First-principles data

Q: What does DFT-PBE give for MgZnF₄ (space group P4̄2₁m)?
A: The conventional cell volume is 141.2 Å³ and the number of formula units Z is 2.

Task: estimate the DFT (r2SCAN) result for LaIr₂Be₂ (space group I4/mmm).
Answer: conventional cell volume 160.4 Å³, number of formula units Z 2 and volume per atom 16.04 Å³

Q: What does DFT-PBEsol give for NbCo₃Al₂ (space group P4/mmm)?
A: The conventional cell volume (6 atoms) is 72.18 Å³.

Q: What does SCAN+rVV10 give for TaNbRu3 (space group Cmcm)?
A: The conventional cell volume (20 atoms) is 307.8 Å³ and the volume per atom is 15.39 Å³.

Q: What does r2SCAN+U+rVV10 give for BaMn₄Cl₁₂ (space group Im3̄)?
A: The conventional cell volume is 816.3 Å³, the number of atoms in the cell is 34 and the volume per atom is 24.01 Å³.

Task: estimate the HISS result for NiAuCu₂ (space group R3m).
Answer: conventional cell volume (hexagonal axes) 164.3 Å³ and number of formula units Z 3

Task: estimate the MACE-MPA-0 (machine-learned potential) result for NbIrZn (space group Cmcm).
Answer: conventional cell volume 193.1 Å³, number of formula units Z 4 and volume per atom 16.09 Å³

Q: What does DFT (r2SCAN) give for CaLaRh₂Sn₄ (space group P1̄)?
A: The conventional cell volume (Z = 2) is 369.0 Å³.

Q: What does DFT-PBEsol give for ordered Hf₀.₇₅Zr₀.₂₅B (space group Cm)?
A: The conventional cell volume is 204.8 Å³ and the number of atoms in the cell is 16.

Q: What does optB88-vdW give for delafossite silver indium oxide?
A: The conventional cell volume (hexagonal axes) is 181.3 Å³, the number of formula units Z is 3 and the volume per atom is 15.11 Å³.

Task: estimate the DFT-PBEsol result for AuAg₃ (space group Cmcm).
Answer: conventional cell volume (16 atoms) 269.4 Å³ and volume per atom 16.84 Å³

Task: estimate the DFT (r2SCAN) result for Pd₁₅CuBeBi₇ (space group P1).
Answer: conventional cell volume (24 atoms) 432.5 Å³

Q: What does DFT-PBE give for SnGe₂O₆ (space group C222)?
A: The conventional cell volume (Z = 2) is 338.0 Å³.

Q: What does rev-vdW-DF2 give for Zr₂BI₂ (space group R3̄m)?
A: The conventional cell volume (hexagonal axes, Z = 3) is 358.8 Å³.

Q: What does DFT (r2SCAN) give for TiWRuC (space group P-6m2)?
A: The conventional cell volume (Z = 2) is 101.0 Å³.

Q: What does vdW-DF-cx give for Bi₂OSe₂ (space group P4/nmm)?
A: The conventional cell volume (Z = 2) is 238.0 Å³.